Simulation summary

Ga$_{2}$RuV$_{5}$ in No. 115 was studied in r2SCAN meta-GGA (remark: doubtful), where its bulk resistivity at room temperature equals 151.1 uOhm cm.

Within r2SCAN+rVV10, Ti$_{2}$CaO$_{5}$ in No. 55 is found to have a bulk modulus K of 145 GPa.

Co$_{2}$HgCsBr$_{8}$ in No. 148 was studied in HSE06 hybrid DFT, where its calculated E$_{gap}$ equals 0.00 eV.

Within r2SCAN+D3(BJ), CH$_{6}$N$_{3}$O$_{4}$Re in No. 2 (6 GPa) is found to have a threshold energy for strong absorption (10 per micrometer) of 4.415 eV, a 589 nm reflectivity of 12.32 %, an index of refraction at 589 nm of 2.082, an extinction coefficient at 589 nm of 0.000, an index of refraction at 193 nm of 2.063 and an extinction coefficient at 193 nm of 0.591.

C$_{16}$H$_{14}$N$_{6}$O in No. 2 was studied in r2SCAN + SOC, where its SOC-induced valence-band spin splitting equals 0.00 meV, its valence-band spin-splitting coefficient α equals 0.00 eV Å, its spin splitting of the conduction band equals 0.00 meV and its linear spin-splitting coefficient of the conduction band equals 0.00 eV Å.

Within DFT-LDA, ordered SnS$_{0.5}$Se$_{0.5}$ in No. 123 is found to have a volume per atom of 24.4 Å³/atom.

CuIrRuSi in No. 216 was studied in r2SCAN meta-GGA, where its ħω_p equals 6.00 eV, its rms Fermi velocity ⟨v_F²⟩^(1/2) equals 3.88 ×10⁵ m/s and its interconnect figure of merit ρλ equals 6.40 ×10⁻¹⁶ Ω m².

Within r2SCAN+U+rVV10 shifted to the HSE06 gap, SnMnK$_{2}$Cl$_{6}$ in No. 2 is found to have a zero-frequency electronic refractive index of 1.87, a high-frequency dielectric constant ε$_{∞}$ of 3.49, an index of refraction at 589 nm of 1.93, a double refraction at long wavelengths of 0.026, a birefringence value (Δn) at λ = 589 nm of 0.028 and an Abbe number V$_{d}$ of 18.

Within Boltzmann equation in the hybrid HSE06, ZrCdN$_{2}$ in No. 156 is found to have an anisotropy factor κ$_{lat}$(max)/κ$_{lat}$(min) at T = 300 K from the BTE with the HSE06 hybrid functional of 1.44, a lowest principal lattice thermal conductivity (LTC) at 300 K from an HSE06 phonon BTE calculation of 6.09 W/mK, a HSE06 average phonon linewidth-to-frequency ratio at 300 K of 3.1 % and a HSE06-BTE ⟨κ$_{l}$⟩ at 300 K of 7.89 W/mK.

Sc5Re8Si12 in Amm2 was studied in r2SCAN meta-GGA, where its DOS(E$_{F}$) (with SOC) equals 0.24 per eV per atom.

SbSeI in No. 62 was studied in r2SCAN+rVV10, where its averaged Sb self-IFC equals 98 N/m, its averaged Se self-IFC equals 107 N/m and its averaged I self-IFC equals 42 N/m.

Y2PdCu in P21/m was studied in r2SCAN meta-GGA, where its interband ε$_{2}$ at 0.5 eV equals 51, its interband ε$_{2}$ at 0.75 eV equals 54, its interband ε$_{2}$ at 1 eV equals 35, its interband ε$_{2}$ at 1.25 eV equals 26, its interband ε$_{2}$ at 1.5 eV equals 20 and its interband ε$_{2}$ at 2 eV equals 12.